crystal	space group	functional	result
simple cubic Bi	Pm-3m	r2SCAN+rVV10	interband ε2 at 0.5 eV 15; interband ε2 at 0.75 eV 3.6; interband ε2 at 1 eV 1.4; interband ε2 at 1.25 eV 0.74; interband ε2 at 1.5 eV 0.43; interband ε2 at 2 eV 0.19
La₂Rh₃Ga₅	Ibam	r²SCAN	interband ε2 at 3 eV 13; interband ε2 at 5 eV 8.8
La₂AgZn	Pmm2	r²SCAN	interband ε2 at 0.5 eV 92; interband ε2 at 0.75 eV 50; interband ε2 at 1 eV 36; interband ε2 at 1.25 eV 27; interband ε2 at 1.5 eV 25; interband ε2 at 2 eV 18
La3Ag4P4O2	I4/mmm	r²SCAN	interband ε2 at 3 eV 12; interband ε2 at 5 eV 7.2
Pd₄CuSb	Cmmm	r²SCAN	interband ε2 at 0.5 eV 59; interband ε2 at 0.75 eV 30; interband ε2 at 1 eV 21; interband ε2 at 1.25 eV 20; interband ε2 at 1.5 eV 18; interband ε2 at 2 eV 14
TiSi	Cmcm	r²SCAN	interband ε2 at 3 eV 13; interband ε2 at 5 eV 10
Fe₅Ir₃	Cmmm	r²SCAN	interband ε2 at 0.5 eV 82; interband ε2 at 0.75 eV 57; interband ε2 at 1 eV 38; interband ε2 at 1.25 eV 30; interband ε2 at 1.5 eV 23; interband ε2 at 2 eV 21
NbRh₄Ga₅	P4/mmm	r²SCAN	interband ε2 at 0.5 eV 58; interband ε2 at 0.75 eV 33; interband ε2 at 1 eV 38; interband ε2 at 1.25 eV 32; interband ε2 at 1.5 eV 23; interband ε2 at 2 eV 17
BaPtIn	C2/m	r²SCAN	interband ε2 at 0.5 eV 32; interband ε2 at 0.75 eV 38; interband ε2 at 1 eV 28; interband ε2 at 1.25 eV 27; interband ε2 at 1.5 eV 20; interband ε2 at 2 eV 11
Sr₃Rh₃Zn	Cmcm	r²SCAN	interband ε2 at 0.5 eV 37; interband ε2 at 0.75 eV 36; interband ε2 at 1 eV 24; interband ε2 at 1.25 eV 23; interband ε2 at 1.5 eV 22; interband ε2 at 2 eV 18
SrAg₃Sb₂	C2/m	r2SCAN+rVV10	interband ε2 at 0.5 eV 19; interband ε2 at 0.75 eV 11; interband ε2 at 1 eV 8.3; interband ε2 at 1.25 eV 8.1; interband ε2 at 1.5 eV 11; interband ε2 at 2 eV 15
HfTaW14	Cmmm	r²SCAN	interband ε2 at 0.5 eV 43; interband ε2 at 0.75 eV 32; interband ε2 at 1 eV 35; interband ε2 at 1.25 eV 34; interband ε2 at 1.5 eV 33; interband ε2 at 2 eV 24
Pt₄AuZn₅	P4/mmm	r²SCAN	interband ε2 at 0.5 eV 59; interband ε2 at 0.75 eV 25; interband ε2 at 1 eV 17; interband ε2 at 1.25 eV 19; interband ε2 at 1.5 eV 14; interband ε2 at 2 eV 11
Ho₂Ni₃B₆	Cmmm	r²SCAN	interband ε2 at 0.5 eV 49; interband ε2 at 0.75 eV 36; interband ε2 at 1 eV 35; interband ε2 at 1.25 eV 35; interband ε2 at 1.5 eV 30; interband ε2 at 2 eV 17
Ni₂AsTe₂	P6₃/mmc	r2SCAN+rVV10	interband ε2 at 3 eV 12; interband ε2 at 5 eV 7.3
FePd₅	P6̄2m	r²SCAN	interband ε2 at 3 eV 13; interband ε2 at 5 eV 5.5